Simulation summary

UPS (P4/nmm) was studied in PBEsol, where its unit cell volume (6 atoms) equals 106.9 Å³ and its volume per atom equals 17.82 Å³.
Within PET-OMat-S (machine-learned potential), Cs2IrBr5 (P4/mmm) is found to have a volume of the unit cell of 321.8 Å³ and a number of atoms in the cell of 8.